First-principles data

Within r²SCAN+rVV10, AlGa3P4 [I-42m] is found to have a net moment of 0.00 μB/formula unit.